DFT results

GGA-PBEsol gives a neutral vacant C site (VC) (next to 2 Mo, 1 Nb and 3 Ti) in Ti$_4$NbMo$_3$C$_4$ (#160) (24 atoms per supercell) a D(E) averaged from about 0.4 eV below to about 0.4 eV above E$_F$ of 0.789 states/eV per atom. r²SCAN gives LuCo$_2$Ge$_2$ (#139) a formation energy from the elements of -0.50 eV per atom. r²SCAN gives Sc$_3$SiN (#221) a real part ε$_1$ of the complex permittivity for 633 nm light of -1.7 and an imaginary relative permittivity (2nk) at 633 nm of 8.2. r²SCAN predicts that Y5Pd6 (Cmmm) has a real part ε$_1$ of the complex permittivity for 633 nm light of -1.1 and an imaginary relative permittivity (2nk) at 633 nm of 16.